DFT results

| compound | symmetry | case | theory | mixing enthalpy [meV atom⁻¹] | Ω (regular solution model) [eV per shared site] | density [g cm⁻³] | excess volume over the linear Vegard interpolation between end members [%] |
|---|---|---|---|---|---|---|---|
| Ta0.5Nb1.5O5 | C2/c | random solid solution | DFT (r2SCAN) | 0.8 | 0.014 | 6.10 | 0.0 |